{"formula": "δ-Al₃Ni₂", "sg": "P3̄m1, trigonal", "case": "point defect Ag_Ni, 1 in every 12 substituted", "xc": "DFT (r2SCAN)", "ΔE_sub [eV]": 1.73}
{"formula": "orthorhombic Ga₈P₇As", "sg": "Fmm2, orthorhombic", "case": "point defect Ge_P (site 3 of 3), 1 in every 14 substituted", "xc": "DFT (r2SCAN)", "remark": "doubtful", "ΔE_sub [eV]": 1.66}
{"formula": "orthorhombic IrWO₅", "sg": "Amm2, orthorhombic", "case": "point defect F_O (next to 2 Ir and 1 W), 1 in every 20 substituted", "xc": "vdW-DF2", "remark": "doubtful: it includes the strain energy of another functional's geometry", "ΔE_sub [eV]": -0.21}
{"formula": "cubic Mg₃HgS₄", "sg": "P4̄3m, cubic", "case": "point defect Bi_Mg, 1 in every 12 substituted", "xc": "AM05", "remark": "doubtful: it includes the strain energy of another functional's geometry", "ΔE_sub [eV]": 3.88}
{"formula": "tetragonal Zr₃Fe", "sg": "P4/mmm, tetragonal", "case": "point defect Co_Fe, 1 in every 8 substituted", "xc": "hybrid DFT (HSE06)", "remark": "doubtful: it includes the strain energy of another functional's geometry", "ΔE_sub [eV]": -1.26}
{"formula": "cubic NbIrCo₄", "sg": "F4̄3m, cubic", "case": "point defect Ni_Co, 1 in every 16 substituted", "xc": "PET-OMat-S (machine-learned potential)", "ΔE_sub [eV]": -0.09}
{"formula": "trigonal SiSb₄Te₇", "sg": "P3̄m1, trigonal", "case": "point defect P_Si, 1 in every 4 substituted", "xc": "DFT (LDA)", "remark": "doubtful: it includes the strain energy of another functional's geometry", "ΔE_sub [eV]": 0.73}
{"formula": "RuB2", "sg": "Pmmn", "case": "Ge substituting for Ru, 1 in 8", "xc": "MS1", "remark": "doubtful: it includes the strain energy of another functional's geometry", "ΔE_sub [eV]": 4.35}
{"formula": "Mg3Cd3S4Te2", "sg": "Cm", "case": "In substituting for Mg (site 1 of 3), 1 in 9", "xc": "DFT (r2SCAN)", "ΔE_sub [eV]": 2.53}
{"formula": "tetragonal HfTi₂N₃", "sg": "P4/nmm, tetragonal", "case": "point defect O_N (next to 6 Ti), 1 in every 24 substituted", "xc": "DFT (r2SCAN)", "ΔE_sub [eV]": -1.73}
{"formula": "trigonal Zr₆RhSb₂", "sg": "P31m, trigonal", "case": "point defect Pb_Sb, 1 in every 6 substituted", "xc": "PET-OMat-S (machine-learned potential)", "ΔE_sub [eV]": 1.23}
{"formula": "tetragonal Ti₂Ir₉Co", "sg": "P4/mmm, tetragonal", "case": "point defect Ru_Ir (site 1 of 4), 1 in every 36 substituted", "xc": "MACE-MPA-0 (machine-learned potential)", "remark": "not the ground state", "ΔE_sub [eV]": 0.22}